DFT results

Bi2Se3 (C2/m) by r2SCAN+rVV10 -> cell volume V (Z = 4) 575.6 Å³
LiNbWO6 (P-421m) by DFT (PBE) -> cell volume V (18 atoms) 209.7 Å³
Cs2NiF5 (P4/mmm) by hybrid DFT (HSE06) -> cell volume V 171.7 Å³, number of formula units Z 1
Pt2RhAuZn2 (I4/mmm) by DFT (PBEsol) -> cell volume V 345.1 Å³, number of formula units Z 4